Formula & Symmetry & Method & Result \\
\hline
orthorhombic HfLa2LiS5 & Cmc2_1, #36 & DFT-HSE06 & theoretical band-gap energy 0.0 eV \\
monoclinic Ga2GeI8 & C2/m, #12 & r2SCAN+rVV10 & ρ 4.62 g/cm^3; formation energy with respect to competing phases 11 meV atom⁻¹; atomization energy per atom 2.43 eV/atom \\